Q: What does r2SCAN give for BaCaTi2O6 [Amm2]?
A: The volume is 12.2 Å³/atom.

Q: What does HSE06 give for Sr3Fe2(SeO3)6 [R-3c]?
A: The calculated band gap is 3.50 eV.

Task: estimate the HSE06 with spin–orbit coupling result for hole transport in Ba2OBr2 [Ibam].
Answer: Seebeck coefficient at 300 K (doping 1e+18 per cm³) 677 μV/K, Seebeck coefficient at 300 K (doping 1e+19 per cm³) 479 μV/K, Seebeck coefficient at 300 K (doping 1e+20 per cm³) 282 μV/K and Seebeck coefficient at 300 K (doping 1e+21 per cm³) 102 μV/K

Task: estimate the r2SCAN result for copper germanium sulfide [P31m].
Answer: states at the Fermi level per eV per atom of its element (Cu 3d) 0.24, states at the Fermi level per eV per atom of its element (Ge 4s) 0.22, states at the Fermi level per eV per atom of its element (Ge 4p) 0.14 and states at the Fermi level per eV per atom of its element (S 3p) 0.29

Q: What does r2SCAN give for Sc2MgHf2 [R-3m]?
A: The sizes of spin moments (with spin-orbit coupling, Sc) is 0.32 μB.

Task: estimate the PET-OMat-S (machine-learned potential) result for LaCo2Sn2B [P4/mmm].
Answer: bulk modulus 103 GPa

Task: estimate the r2SCAN result for Ni3Si2 [Fdd2].
Answer: states at the Fermi level 0.29 per eV per atom

Task: estimate the HSE06 result for CaZr(AsO4)2 [C2/m].
Answer: calculated least direct gap 5.01 eV and calculated band gap with spin-orbit coupling 4.95 eV

Task: estimate the r2SCAN result for Y2RhAgGa4 [Amm2].
Answer: unscreened plasma energy of free electrons 3.89 eV, least unscreened plasma energy over polarisations 3.46 eV, lowest plasmon 14.13 eV, plasmonic quality −ε1/ε2 at 633 nm 0.03, sunlight absorbed by an opaque piece 45 % and daylight through a 10 nm film 28 %

Task: estimate the r2SCAN result for PdSeF6 [R-3].
Answer: distance to the next valence band of its spin 0.41 eV

Task: estimate the r2SCAN+rVV10 result for C13H9IN2O6 [P-1].
Answer: field gradient Vzz (I) 121 ×10²¹ V/m², field gradient's asymmetry (I) 0.11, quadrupole coupling size (I) 2010 MHz and highest NQR line (I) 602 MHz

Q: What does HSE06 with spin–orbit coupling give for hole transport in KNaTiO3 [C2/c]?
A: The Seebeck coefficient at 300 K (doping 1e+18 per cm³) is 659 μV/K, the Seebeck coefficient at 300 K (doping 1e+19 per cm³) is 460 μV/K, the Seebeck coefficient at 300 K (doping 1e+20 per cm³) is 264 μV/K and the Seebeck coefficient at 300 K (doping 1e+21 per cm³) is 97 μV/K.

Q: What does r2SCAN give for MgV2Ga4 [I4/mmm]?
A: The volume is 15.9 Å³/atom.

Task: estimate the r2SCAN+U result for Li4CoIrO6 [C2].
Answer: field gradient Vzz (Co) -2.56 ×10²¹ V/m², field gradient's asymmetry (Co) 0.75, quadrupole coupling size (Co) 26.0 MHz and highest NQR line (Co) 5.23 MHz

Task: estimate the r2SCAN result for La2MgNi3Sn4 [P-4m2].
Answer: reflectance (450 nm) 44 %, reflectance (550 nm) 47 %, reflectance (633 nm) 46 % and reflectance (650 nm) 46 %

Q: What does r2SCAN give for Sb3O4F [P2/c]?
A: The electron density of states mass is 1.6 m_e, the effective density of conduction states at 300 K is 5.1e+19 per cm³, the distance to the next conduction band is 0.24 eV, the hole mass is 3.0 m_e, the hole density of states mass is 3.6 m_e and the effective density of valence states at 300 K is 1.7e+20 per cm³.